Calculated properties

* Sr4Zr4O11 (space group P1), neutral strontium-site vacancy (VSr) (site 1 of 4), 38-atom cell, chemical potentials of the pure elements: HSE06 defect formation energy 2.03 eV
* Sn3Ge9Si2 (space group P1), neutral tin antisite on the germanium site (SnGe) (site 5 of 9), 28-atom cell, chemical potentials of the pure elements: r2SCAN defect formation energy 0.22 eV
* Ga4PAs3 (space group P-4m2), neutral phosphorus-site vacancy (VP), 32-atom cell, chemical potentials of the pure elements: PBEsol defect formation energy 3.08 eV
* ScHf3C2S2 (space group P3m1), neutral Hf vacancy, site 1b at 1/3 2/3 0.5, Hf-rich: r2SCAN defect formation energy 3.76 eV
* chalcopyrite MgSiAs2 (space group I-42d), neutral Mg vacancy, Mg-rich: r2SCAN defect formation energy 3.64 eV
* Ta3WC3 (space group R3m), neutral Ta vacancy (site 2 of 3), 28-atom cell, from the pure elements: LDA (remark: doubtful: it includes the strain energy of another functional's geometry) defect formation energy 4.72 eV
* ScIn2CrS6 (space group R3), neutral interstitial lithium (Li(i)), 40-atom cell, chemical potentials of the pure elements: PET-OMat-S (machine-learned potential) defect formation energy -1.60 eV
* Hg2CdSeS2 (space group Cmc21), neutral Se vacancy, Se-rich: r2SCAN+rVV10 defect formation energy 1.99 eV
* NbNiSi2 (space group P4/nmm), neutral silicon-site vacancy (VSi) (8-fold site), 32-atom cell, chemical potentials of the pure elements: r2SCAN (remark: doubtful) defect formation energy 2.43 eV
* Sc6N5 (space group C2/m), neutral N vacancy (site 2 of 3), 33-atom cell, Sc-rich: LDA (remark: doubtful: it includes the strain energy of another functional's geometry) defect formation energy 0.15 eV
* Sr2CuAsTe (space group P63/mmc), neutral copper-site vacancy (VCu), Cu-rich limit: r2SCAN defect formation energy 0.04 eV
* MoSiC2 (space group P1), neutral Si-on-Mo antisite (site 1 of 3), 24-atom cell, from the pure elements: OFR2 (remark: doubtful: it includes the strain energy of another functional's geometry) defect formation energy 0.57 eV
* In5AlAs4Sb2 (space group P1), neutral Cu interstitial, 24-atom cell, from the pure elements: PET-MAD-S 1.6 (machine-learned potential) defect formation energy 0.89 eV
* Sc4Ga2CN (space group P-3m1), neutral N vacancy, 32-atom cell, from the pure elements: r2SCAN defect formation energy 4.79 eV
* Cs4HCl2Br (space group P2/m), neutral Cs vacancy (next to 1 Br, 3 Cl and 2 H), 32-atom cell, from the pure elements: PBEsol defect formation energy 3.09 eV
* CuBe2GaTe4 (space group I-42m), neutral copper-site vacancy (VCu), Cu-rich limit: r2SCAN+rVV10 defect formation energy 0.39 eV
* MoIr4Cu3Al4 (space group C2), neutral iridium-site vacancy (VIr) (next to 5 Al, 4 Cu, 2 Ir and 1 Mo), 36-atom cell, chemical potentials of the pure elements: PET-MAD-S 1.6 (machine-learned potential) defect formation energy 2.65 eV
* K2AcBiSe4 (space group P2/m), neutral Se interstitial, 32-atom cell, from the pure elements: PET-OMat-S (machine-learned potential) defect formation energy 0.52 eV
* PbTi2SnO6 (space group Amm2), neutral Pb vacancy, Pb-rich: r2SCAN defect formation energy 2.93 eV
* Nb2MoRu (space group P4/mmm), neutral Nb vacancy, 32-atom cell, from the pure elements: r2SCAN defect formation energy 3.80 eV
* GaAlPSb (space group P3m1), neutral Sb-on-P antisite (site 1 of 3), 48-atom cell, from the pure elements: LDA (remark: doubtful: it includes the strain energy of another functional's geometry) defect formation energy 0.31 eV
* Nb2O5 (space group P212121), neutral niobium-site vacancy (VNb), Wyckoff position 4a at (0.08, 0.05, 0.24), Nb-rich limit: r2SCAN defect formation energy 12.74 eV
* ZrSnS3Se (space group Imm2), neutral Se vacancy, 24-atom cell, from the pure elements: optB86b-vdW (remark: doubtful: it includes the strain energy of another functional's geometry) defect formation energy 1.59 eV
* Ga4Al3As7 (space group C2), neutral aluminum-site vacancy (VAl) (site 2 of 2), 56-atom cell, chemical potentials of the pure elements: PBEsol (remark: doubtful) defect formation energy 3.61 eV
* Ta2CuAl5 (space group P4/mmm), neutral Ta vacancy (next to 12 Al), 32-atom cell, from the pure elements: HSE06 (remark: doubtful: it includes the strain energy of another functional's geometry) defect formation energy 1.07 eV
* Zr5ZnSn3 (space group P63/mcm), neutral zinc-site vacancy (VZn), Zn-rich limit: r2SCAN defect formation energy 1.10 eV
* CoNb3S6 (space group P6322), neutral cobalt-site vacancy (VCo), Co-rich limit: r2SCAN defect formation energy 1.09 eV
* Ir2S3 (space group Pbcn), neutral Ir vacancy, Ir-rich: r2SCAN defect formation energy 2.95 eV
* stannite Cu2HgSnTe4, neutral copper-site vacancy (VCu), Cu-rich limit: r2SCAN+rVV10 defect formation energy 0.28 eV
* TaMoReS6, neutral sulfur-site vacancy (VS) (next to 1 Re and 2 Ta) in a sheet, 27-atom cell, chemical potentials of the pure elements: vdW-DF3-opt1 defect formation energy 2.96 eV
* Ru2CoCu2Al5 (space group P4mm), neutral Al-on-Ru antisite (next to 8 Al, 1 Co and 5 Ru), 40-atom cell, from the pure elements: PBEsol defect formation energy 0.53 eV
* YWB4 (space group Pbam), neutral yttrium-site vacancy (VY), Y-rich limit: r2SCAN defect formation energy 5.89 eV